Q: What does HSE06 + spin-orbit coupling give for n-type carriers in aluminum orthoniobate (AlNbO$_{4}$) (space group No. 12)?
A: The Seebeck coefficient at 900 K (doping 1e+18 per cm³) is -749 μV/K, the Seebeck coefficient at 900 K (doping 1e+19 per cm³) is -551 μV/K, the Seebeck coefficient at 900 K (doping 1e+20 per cm³) is -354 μV/K and the Seebeck coefficient at 900 K (doping 1e+21 per cm³) is -165 μV/K.

Q: What does DFT-r2SCAN give for the (100) surface of NbIr (space group No. 123) (top layer a half-occupied layer of Ir, then Nb)?
A: The outer atoms move out from slab middle (Ir) is -0.23 Å.

Q: What does DFT-r2SCAN give for CaNiAl$_{6}$ (space group No. 123)?
A: The resistivity times mean free path along worst axis is 17.4 ×10⁻¹⁶ Ω m².

Task: estimate the DFT-r2SCAN result for Sr$_{6}$YGa(BO$_{3}$)$_{6}$ (space group No. 148).
Answer: formation energy -3.0 eV/atom

Task: estimate the DFT-r2SCAN result for K$_{6}$NaF$_{8}$ (space group No. 162).
Answer: formation energy -2.7 eV/atom

Q: What does DFT-PBEsol give for a thin film exposing the (001) face of strontium monogermanide (SrGe) (about 10 Å thick, with Y for the outermost Sr)?
A: The mean distance to the nearest neighbour is 2.849 Å, the height between the outermost atoms is 8.441 Å and the distance from a replaced site to the nearest atom of the rest of the film is 3.006 Å.

Q: What does r2SCAN+U give for ferric orthophosphate (FePO$_{4}$) (space group No. 181) (remark: has imaginary modes; without LO-TO splitting)?
A: The highest zone-center phonon is 1202 cm-1.

Task: estimate the DFT (LDA) result for Sc$_{2}$AlN$_{3}$ (space group No. 36).
Answer: electron effective mass 0.48 m_e

Q: What does DFT-r2SCAN give for LaPdCuSb$_{2}$ (space group No. 129)?
A: The interband ε2 (0.5 eV) is 70, the interband ε2 (0.75 eV) is 33, the interband ε2 (1 eV) is 26, the interband ε2 (1.25 eV) is 18, the interband ε2 (1.5 eV) is 20 and the interband ε2 (2 eV) is 18.

Task: estimate the DFT-r2SCAN result for W$_{3}$Ir$_{5}$ (space group No. 65).
Answer: permittivity at 633 nm (ε1) -2.0 and permittivity at 633 nm (ε2) 36

Q: What does DFT-r2SCAN give for Y$_{6}$Pt$_{13}$Ga$_{4}$ (space group No. 229)?
A: The rms displacement along one axis at 298 K (Y) is 0.081 Å, the rms displacement along one axis at 298 K (Pt) is 0.078 Å and the rms displacement along one axis at 298 K (Ga) is 0.087 Å.

Q: What does DFT-r2SCAN give for Hf$_{3}$CuAu$_{2}$Al$_{3}$ (space group No. 189)?
A: The field gradient Vzz (Hf) is -16.0 ×10²¹ V/m², the field gradient's asymmetry (Hf) is 0.90, the quadrupole coupling size (Hf) is 1304 MHz, the highest NQR line (Hf) is 255 MHz and the field gradient's asymmetry (Cu) is 0.00.